We ran PET-MAD-S 1.6 (machine-learned potential) on CsMg<sub>2</sub>Hg<sub>2</sub>As<sub>3</sub> (Pmmm) and found that its unit cell volume (8 atoms) is 218.9 Å³ and its volume per atom is 27.37 Å³.
We ran PET-OMat-S (machine-learned potential) on TiNb<sub>4</sub>In (Amm2) and found that its unit cell volume is 224.2 Å³ and its number of formula units Z is 2.
We ran PET-MAD-S 1.6 (machine-learned potential) on TaNbGa<sub>6</sub> (C2/m) and found that its unit cell volume is 249.2 Å³, its number of formula units Z is 2 and its volume per atom is 15.57 Å³.
When GaSBr (Pmmn) is calculated with rev-vdW-DF2, the unit cell volume (Z = 2) is 138.4 Å³.
We ran DFT (r2SCAN) on Mg<sub>2</sub>Ga<sub>5</sub> (I4/mmm) and found that its unit cell volume (28 atoms) is 517.2 Å³.
When titanium oxydifluoride (P4/mmm) is calculated with PET-OMat-S (machine-learned potential), the unit cell volume (Z = 1) is 57.64 Å³.
We ran DFT-PBE on tellurium (Cmmm) and found that its unit cell volume is 129.8 Å³, its number of atoms in the cell is 4 and its volume per atom is 32.44 Å³.
We ran PET-OMAD-S (machine-learned potential) on MoP (P-6m2) and found that its unit cell volume is 28.15 Å³ and its number of formula units Z is 1.
We ran hybrid DFT (HSE06) on AuHfTiO5 (Pbcn) and found that its unit cell volume (64 atoms) is 810.9 Å³ and its volume per atom is 12.67 Å³.
When AlSeCl<sub>7</sub> (P1) is calculated with PET-MAD-S 1.6+D3(BJ) (machine-learned potential), the unit cell volume is 481.8 Å³ and the number of atoms in the cell is 18.
When Ta<sub>3</sub>MoIr<sub>8</sub>Co<sub>4</sub> (Cm) is calculated with hybrid DFT (HSE06), the unit cell volume is 436.7 Å³ and the number of atoms in the cell is 32.
When In<sub>2</sub>Ga<sub>2</sub>N<sub>3</sub>As (R3m) is calculated with PET-OMAD-S (machine-learned potential), the unit cell volume (hexagonal axes) is 383.8 Å³, the number of formula units Z is 3 and the volume per atom is 15.99 Å³.